Simulation summary

Q: What does r²SCAN+D4 give for CuMgZnAlTe4 [I-4, no. 82]?
A: The volume of the unit cell (16 atoms) is 461.8 Å³.

Q: What does r2SCAN give for marcasite-type iron diphosphide?
A: The volume of the unit cell (Z = 2) is 75.42 Å³.

Q: What does HSE06 give for TiNb2Mn [Immm, no. 71]?
A: The volume of the unit cell is 125.1 Å³, the number of atoms in the cell is 8 and the volume per atom is 15.64 Å³.

Q: What does PBEsol give for SnPb6Ge7 [C2, no. 5]?
A: The volume of the unit cell is 872.8 Å³ and the number of formula units Z is 2.